DFT results

| Formula | Space group | Theory | Result |
|---|---|---|---|
| intermetallic NiPd2Zn | Fm-3m | PBEsol+DMFT | Sommerfeld coefficient 83.44 mJ/(mol K²) |
| intermetallic V2RuPd6 | C2/m | r2SCAN | convex hull distance ΔE_hull 61 meV per atom; cohesive energy per atom 4.66 eV per atom; total DOS at the Fermi energy 0.90 per eV per atom; bare electronic specific heat coefficient γ 19.17 mJ/(mol K²); ρ_calc 10.72 g/cm^3 |
| intermetallic Sc5Hf3 | Pmm2 | r2SCAN | convex hull distance ΔE_hull 19 meV per atom; cohesive energy per atom 4.89 eV per atom; total DOS at the Fermi energy 0.89 per eV per atom; bare electronic specific heat coefficient γ 16.72 mJ/(mol K²); ρ_calc 6.66 g/cm^3; SOC-corrected formation energy 0.015 eV per atom |
| magnesium iron iridium silicide (Mg2FeIr5Si2) | P4/mbm | r2SCAN | convex hull distance ΔE_hull 64 meV per atom; cohesive energy per atom 5.81 eV per atom; total DOS at the Fermi energy 0.25 per eV per atom; bare electronic specific heat coefficient γ 5.8 mJ/(mol K²); ρ_calc 12.71 g/cm^3; SOC-corrected formation energy -0.479 eV per atom |
| thallium iron uranium selenide (Tl2Fe2USe4) | C2/m | r2SCAN | convex hull distance ΔE_hull 66 meV per atom; cohesive energy per atom 3.97 eV per atom; total DOS at the Fermi energy 0.22 per eV per atom; bare electronic specific heat coefficient γ 4.68 mJ/(mol K²); ρ_calc 7.75 g/cm^3; SOC-corrected formation energy -0.709 eV per atom |
| Ca2PI | R-3m | PBEsol | standard entropy at 298.15 K 144.36 J/(mol K) |
| intermetallic VFeIr2 | P4/mmm | r2SCAN | convex hull distance ΔE_hull 42 meV per atom; cohesive energy per atom 6.30 eV per atom; total DOS at the Fermi energy 0.91 per eV per atom; bare electronic specific heat coefficient γ 8.56 mJ/(mol K²); ρ_calc 15.24 g/cm^3; SOC-corrected formation energy -0.401 eV per atom |
| nickel titanium oxide (NiTi2O5) | Cmcm | r2SCAN+U | vibrational entropy at 50 K 4.8 J/(mol K); vibrational entropy at 100 K 26.4 J/(mol K); vibrational entropy at 200 K 84.8 J/(mol K); vibrational entropy at 298 K 137.6 J/(mol K); vibrational entropy at 600 K 256.0 J/(mol K); vibrational entropy at 1000 K 352.8 J/(mol K) |